Calculated properties

Q: What does r2SCAN give for ScAsO4 (space group I41/a)?
A: The volume of the conventional unit cell is 247.7 Å³ and the number of atoms in the cell is 24.

Q: What does MACE-MPA-0 (machine-learned potential) give for lead indium oxide (PbInO3) (space group Pm-3m)?
A: The volume of the conventional unit cell (5 atoms) is 74.46 Å³ and the volume per atom is 14.89 Å³.